Calculated properties

[PBEsol] B4Sb3P (No. 215): κl,avg (300 K) = 175.4 W/mK, average κL at 300 K (isotopically pure) = 226.7 W/mK